Calculated properties

rVV10 gives triclinic C8H10N14O4 (space group P-1) (under biaxial strain of +2% in the (001) plane, other dimensions fixed) a hole mass (harmonic mean over directions) of 2.707 m_e, an energy relative to the unstrained cell of 0.940 meV/atom and a mean in-plane stress, positive in tension of 0.703 GPa.

r²SCAN shifted to the HSE06 gap gives NaAuP2 (space group C2/c) a calculated onset above band gap of 0.72 eV, an onset of direct absorption at 10 per μm of 2.20 eV, a direct absorption at 589 nm of 7.1 per μm and an efficiency of an ideal solar cell 0.5 μm thick by direct absorption of 10.0 %.

r²SCAN+rVV10 gives a-Sb11Se82S7 (at.%) (remark: a learned potential made the glass; its conductivities tend to be high) a Cahill-Pohl minimum thermal conductivity at 300 K of 0.24 W/(m K), a Cahill-Pohl minimum thermal conductivity at high temperature of 0.25 W/(m K), a longitudinal speed of sound of 2.08 km/s and a transverse speed of sound of 1.12 km/s.

r²SCAN predicts that tetragonal beryllium cadmium selenide (BeCd4Se5) (space group I-4) has a calculated smallest direct gap of 1.487 eV.

r²SCAN+rVV10 with HSE06 band edges predicts that a film of pyrochlore Gd2Ti2O7(110) on SiO2(100) [I-42d] (remark: 4f levels left out) has a valence offset (film less substrate) of 0.858 eV and a conduction offset (film less substrate) of -2.48 eV.

RPA@r²SCAN gives tetragonal Mn-Fe compound MnFe (space group P4/mmm) (remark: doubtful) an energy of mixing from Fe and Mn in the Fm-3m structure of -12.37 meV/atom.

HSE predicts that tetragonal AuIn3As2Te2 (space group P-4m2) (under 4 GPa) has a volume of 28.9 Å³/atom.

r²SCAN predicts that the (101) surface plane of orthorhombic scandium platinum carbide (Sc3PtC4) (space group Immm) has a work function of 2.93 eV.